{"compound": "Y₁₃La₃O₂₄", "space_group": "No. 5", "method": "r2SCAN", "C44 [GPa]": 69.0, "C55 [GPa]": 50.0, "C66 [GPa]": 63.4, "C15 [GPa]": 0.9, "C25 [GPa]": 0.4, "C35 [GPa]": 0.8}
{"compound": "Pb₄SBr₆", "space_group": "No. 8", "method": "HSE06", "computed lowest direct bandgap [eV]": 3.01, "computed band gap including spin-orbit coupling [eV]": 2.50, "computed min. direct gap (incl. SOC) [eV]": 2.62}